Ni₂Ga₂Ge in P3̄m1, #164 / DFT-r2SCAN / unit cell volume (5 atoms) 68.40 Å³
La₃NSe₃ in P2₁/c, #14 / r2SCAN+rVV10 / cell volume V 740.6 Å³ / number of atoms in the cell 28 / volume per atom 26.45 Å³
Na₃BiO₄ in P2/c, #13 / DFT-PBE / cell volume 218.7 Å³ / number of formula units Z 2
Ta5Rh in P4/mmm / vdW-DF2 / volume of the unit cell 111.5 Å³ / number of atoms in the cell 6
Rb₂MgHfO₄ in Pnnm, #58 / DFT-r2SCAN / volume of the conventional unit cell 233.0 Å³ / number of atoms in the cell 16
WMo₂NbC₄ in Imm2, #44 / DFT-PBEsol / cell volume 335.4 Å³ / number of formula units Z 4
V₂CS in P6₃/mmc, #194 / DFT (LDA) / unit cell volume (8 atoms) 85.91 Å³ / volume per atom 10.74 Å³
In5Al3As5Sb3 in R3m / DFT-r2SCAN / unit cell volume (hexagonal axes) 1377 Å³ / number of formula units Z 3
Sn2MgO3 in Pmn21 / DFT-HSE06 / volume of the conventional unit cell (Z = 2) 233.6 Å³
ScMoO₃ in R3̄, #148 / r2SCAN+U / unit cell volume (hexagonal axes) 357.3 Å³ / number of formula units Z 6
Mg₄ScPS₄ in Pm, #6 / DFT-r2SCAN / volume of the conventional unit cell (Z = 4) 720.8 Å³ / volume per atom 18.02 Å³
KF in Fm-3m / PET-OMat-S (machine-learned potential) / cell volume (Z = 4) 159.4 Å³ / volume per atom 19.92 Å³